First-principles data

Calculations on D022 Al₃Nb (5 GPa) with PBEsol (remark: doubtful) yield a bulk resistivity × MFP, c direction of 79.03 10⁻¹⁶ Ω m².
Calculations on Mn2TlAsSe (I4mm) with r²SCAN yield a largest local moment of 3.99 Bohr magnetons, a μ0M of 0.00 T and an energy gain of the FM state over the most stable alternative spin configuration of -446 meV per magnetic atom.